We ran DFT-r2SCAN on Pd6ScO8 (Fm-3m) and found that its plasma frequency is 1.5 eV, its root-mean-square Fermi velocity is 0.15 ×10⁶ m/s, its logarithmic average phonon frequency ω_log is 14 meV, its coupling-weighted RMS phonon energy is 29 meV, its λ⟨ω²⟩ is 110 meV² and its phonon energy at 50% of the integrated e-ph coupling strength λ is 13 meV.

When Sr3In5 (Cmcm) is calculated with DFT-r2SCAN, the plasma frequency is 2.6 eV, the root-mean-square Fermi velocity is 0.52 ×10⁶ m/s, the logarithmic average phonon frequency ω_log is 10 meV, the coupling-weighted RMS phonon energy is 12 meV, the λ⟨ω²⟩ is 31 meV² and the phonon energy at 50% of the integrated e-ph coupling strength λ is 11 meV.

We ran DFT-r2SCAN on YGa2 (P6/mmm) and found that its plasma frequency is 4.8 eV, its root-mean-square Fermi velocity is 0.71 ×10⁶ m/s, its total density of states at E_F (spin up + spin down) is 0.37 per eV per atom, its electron-phonon coupling strength is 0.58, its transport e-ph coupling strength (λ_tr) is 0.56 and its phonon energy ħω where cumulative λ_tr(ω) reaches λ_tr/2 is 9.8 meV.

When SrAu2 (Imma) is calculated with PBEsol with spin–orbit coupling, the a-axis plasma energy is 5.0 eV, the plasma energy ħω_p in the b direction is 3.9 eV and the plasma frequency ω_p along c is 4.5 eV.

We ran PBEsol with spin–orbit coupling on Sr2IrPt3Al4 (P-4m2) and found that its plasma frequency is 3.7 eV, its root-mean-square Fermi velocity is 0.46 ×10⁶ m/s, its logarithmic average phonon frequency ω_log is 13 meV, its coupling-weighted RMS phonon energy is 20 meV, its λ⟨ω²⟩ is 130 meV² and its phonon energy at 50% of the integrated e-ph coupling strength λ is 11 meV.

When VW2Mo (F-43m) is calculated with DFT-r2SCAN, the plasma frequency is 7.1 eV, the root-mean-square Fermi velocity is 0.84 ×10⁶ m/s, the logarithmic average phonon frequency ω_log is 23 meV, the coupling-weighted RMS phonon energy is 26 meV, the λ⟨ω²⟩ is 130 meV² and the phonon energy at 50% of the integrated e-ph coupling strength λ is 23 meV.

We ran DFT-r2SCAN on alpha-Ta2C (P-3m1) and found that its a-axis plasma energy is 3.7 eV and its plasma frequency ω_p along c is 4.1 eV.

We ran PBEsol with spin–orbit coupling on ordered Hf0.5Zr0.5Al2 (F-43m) and found that its plasma frequency is 1.5 eV, its root-mean-square Fermi velocity is 0.27 ×10⁶ m/s, its logarithmic average phonon frequency ω_log is 20 meV, its coupling-weighted RMS phonon energy is 24 meV, its λ⟨ω²⟩ is 48 meV² and its phonon energy at 50% of the integrated e-ph coupling strength λ is 19 meV.

When DyMgIn (P-62m) is calculated with DFT-r2SCAN, the plasma frequency is 1.8 eV, the root-mean-square Fermi velocity is 0.49 ×10⁶ m/s, the total density of states at E_F (spin up + spin down) is 0.13 per eV per atom, the electron-phonon coupling strength is 0.09, the transport e-ph coupling strength (λ_tr) is 0.10 and the phonon energy ħω where cumulative λ_tr(ω) reaches λ_tr/2 is 12 meV.

When ordered W0.25Mo0.75 (R-3m) is calculated with PBEsol with spin–orbit coupling, the plasma frequency is 8.1 eV, the root-mean-square Fermi velocity is 0.85 ×10⁶ m/s, the total density of states at E_F (spin up + spin down) is 0.54 per eV per atom, the electron-phonon coupling strength is 0.38, the transport e-ph coupling strength (λ_tr) is 0.35 and the phonon energy ħω where cumulative λ_tr(ω) reaches λ_tr/2 is 23 meV.

When ThPt (Cmcm) is calculated with PBEsol with spin–orbit coupling, the plasma frequency is 4.6 eV, the root-mean-square Fermi velocity is 0.55 ×10⁶ m/s, the logarithmic average phonon frequency ω_log is 8.0 meV, the coupling-weighted RMS phonon energy is 9.6 meV, the λ⟨ω²⟩ is 33 meV² and the phonon energy at 50% of the integrated e-ph coupling strength λ is 8.7 meV.

We ran DFT-r2SCAN on SmPdTl (P-62m) and found that its plasma frequency is 3.4 eV, its root-mean-square Fermi velocity is 0.41 ×10⁶ m/s, its total density of states at E_F (spin up + spin down) is 0.62 per eV per atom, its electron-phonon coupling strength is 0.50, its transport e-ph coupling strength (λ_tr) is 0.51 and its phonon energy ħω where cumulative λ_tr(ω) reaches λ_tr/2 is 9.3 meV.

We ran DFT-r2SCAN on ordered ScAs0.25P0.75 (Cmmm) and found that its plasma frequency is 2.5 eV, its root-mean-square Fermi velocity is 0.67 ×10⁶ m/s, its total density of states at E_F (spin up + spin down) is 0.10 per eV per atom, its electron-phonon coupling strength is 0.11, its transport e-ph coupling strength (λ_tr) is 0.11 and its phonon energy ħω where cumulative λ_tr(ω) reaches λ_tr/2 is 35 meV.

When BaAuZn2Ge (I4mm) is calculated with DFT-r2SCAN, the plasma frequency is 4.9 eV, the root-mean-square Fermi velocity is 0.78 ×10⁶ m/s, the total density of states at E_F (spin up + spin down) is 0.33 per eV per atom, the electron-phonon coupling strength is 0.47, the transport e-ph coupling strength (λ_tr) is 0.47 and the phonon energy ħω where cumulative λ_tr(ω) reaches λ_tr/2 is 8.5 meV.

We ran DFT-r2SCAN on ErZn12 (I4/mmm) and found that its plasma frequency is 5.9 eV, its root-mean-square Fermi velocity is 1.09 ×10⁶ m/s, its logarithmic average phonon frequency ω_log is 12 meV, its coupling-weighted RMS phonon energy is 15 meV, its λ⟨ω²⟩ is 65 meV² and its phonon energy at 50% of the integrated e-ph coupling strength λ is 12 meV.

We ran DFT-r2SCAN on NdRuSi2 (P21/m) and found that its plasma frequency is 3.7 eV, its root-mean-square Fermi velocity is 0.48 ×10⁶ m/s, its logarithmic average phonon frequency ω_log is 19 meV, its coupling-weighted RMS phonon energy is 25 meV, its λ⟨ω²⟩ is 310 meV² and its phonon energy at 50% of the integrated e-ph coupling strength λ is 17 meV.

We ran DFT-r2SCAN on ZrMoP (P-62m) and found that its plasma frequency is 2.4 eV, its root-mean-square Fermi velocity is 0.31 ×10⁶ m/s, its total density of states at E_F (spin up + spin down) is 0.38 per eV per atom, its electron-phonon coupling strength is 0.28, its transport e-ph coupling strength (λ_tr) is 0.29 and its phonon energy ħω where cumulative λ_tr(ω) reaches λ_tr/2 is 24 meV.

We ran DFT-r2SCAN on Co3Al3Si4 (Im-3m) and found that its plasma frequency is 3.4 eV, its root-mean-square Fermi velocity is 0.49 ×10⁶ m/s, its logarithmic average phonon frequency ω_log is 23 meV, its coupling-weighted RMS phonon energy is 30 meV, its λ⟨ω²⟩ is 290 meV² and its phonon energy at 50% of the integrated e-ph coupling strength λ is 27 meV.

When SmCuCd (P-62m) is calculated with DFT-r2SCAN, the plasma frequency is 4.0 eV, the root-mean-square Fermi velocity is 0.43 ×10⁶ m/s, the total density of states at E_F (spin up + spin down) is 0.70 per eV per atom, the electron-phonon coupling strength is 0.50, the transport e-ph coupling strength (λ_tr) is 0.52 and the phonon energy ħω where cumulative λ_tr(ω) reaches λ_tr/2 is 10 meV.

When ScCuGe (P-62m) is calculated with DFT-r2SCAN, the a-axis plasma energy is 1.5 eV and the plasma frequency ω_p along c is 2.4 eV.

When BaPd2In3 (Cmcm) is calculated with DFT-r2SCAN, the plasma frequency is 3.6 eV, the root-mean-square Fermi velocity is 0.47 ×10⁶ m/s, the total density of states at E_F (spin up + spin down) is 0.54 per eV per atom, the electron-phonon coupling strength is 0.51, the transport e-ph coupling strength (λ_tr) is 0.50 and the phonon energy ħω where cumulative λ_tr(ω) reaches λ_tr/2 is 9.2 meV.

When SrPtAs (P63/mmc) is calculated with PBEsol with spin–orbit coupling, the a-axis plasma energy is 5.6 eV and the plasma frequency ω_p along c is 1.1 eV.

We ran DFT-PBEsol on D03 Fe3Co (Fm-3m) and found that its plasma frequency of the majority-spin carriers is 4.4 eV, its majority-spin DOS at E_F is 0.40 per eV per atom, its λ (majority spin) is 0.11, its majority-spin transport electron-phonon coupling constant is 0.12, its ω_p for minority-spin electrons is 2.6 eV and its minority-spin electronic density of states N_↓(E_F) is 0.47 per eV per atom.

When CaLaSn2 (Amm2) is calculated with DFT-r2SCAN, the a-axis plasma energy is 3.5 eV, the plasma energy ħω_p in the b direction is 1.5 eV and the plasma frequency ω_p along c is 2.0 eV.